Fe(O2)F6 (space group P-1); r2SCAN+rVV10; volume of the conventional unit cell (Z = 1): 106.6 Å³; volume per atom: 11.84 Å³